Computed values

With r²SCAN+rVV10, we obtain for Ca3 S8 Sn1 Sr3 (space group R-3m) a K_0 of 52 GPa.
With DFT-r2SCAN, we obtain for In1 Sc5 (space group Cmmm) a K_0 of 62 GPa.
Calculations on Hf2TaC2N (space group P63mc) with DFT-r2SCAN yield a K_0 of 286 GPa.
Calculations on Ge3 O8 Zr1 (space group P2) with HISS yield a K_0 of 260 GPa.
Calculations on Lu4InGaN2 (space group P-6m2) with PET-OMat-S (machine-learned potential) yield a K_0 of 93 GPa.
With DFT-r2SCAN, we obtain for tin ditelluride (space group Fd-3m) a K_0 of 24 GPa.
Calculations on Al2 Ga1 P1 Sb2 (space group Imm2) with DFT-PBEsol yield a K_0 of 61 GPa.
Calculations on Sn1 Ti6 Zn1 (space group Pm-3) with DFT-r2SCAN yield a K_0 of 112 GPa.
Calculations on O6 Pt3 Zn1 (space group Cmmm) with r²SCAN+rVV10 yield a K_0 of 227 GPa.
Calculations on ordered Mg0.2Cd0.8O (space group I-4) with DFT-PBEsol yield a K_0 of 108 GPa.
With DFT-HSE06, we obtain for C1 Ga2 La1 Mo2 (space group P4/mmm) a K_0 of 157 GPa.
With r²SCAN+rVV10, we obtain for silver thiophosphate (space group Pmn21) a K_0 of 54 GPa.
Calculations on As2 Ca1 Rh1 (space group Pnma) with DFT-r2SCAN yield a K_0 of 69 GPa.
Calculations on BiB2O4(OH) (space group P31) with DFT-r2SCAN yield a K_0 of 100 GPa.
Calculations on Ag1 Au2 Pd6 (space group C2/m) with DFT-r2SCAN yield a K_0 of 167 GPa.
With DFT-r2SCAN, we obtain for Er1 Pd1 Sn1 (space group P-62m) a K_0 of 107 GPa.
With DFT-r2SCAN, we obtain for Al4 Sc3 Zn2 (space group C2/m) a K_0 of 88 GPa.
Calculations on Ni3SiH (space group P4/mbm) with DFT-r2SCAN yield a K_0 of 215 GPa.
With DFT-r2SCAN, we obtain for Ag2 Au1 Mg3 (space group P-3m1) a K_0 of 78 GPa.
Calculations on Mn2 Pd9 Sc1 (space group P4/mmm) with DFT-r2SCAN yield a K_0 of 161 GPa.
With DFT-r2SCAN, we obtain for Ga1 Ir2 Sb1 Ta2 (space group I-42d) a K_0 of 202 GPa.
Calculations on Pd5 Se1 (space group Cmmm) with DFT-r2SCAN yield a K_0 of 162 GPa.
Calculations on MgHf2Ti (space group P4/mmm) with DFT-r2SCAN yield a K_0 of 82 GPa.
With DFT-PBEsol, we obtain for V2Se3 (space group Cm) a K_0 of 74 GPa.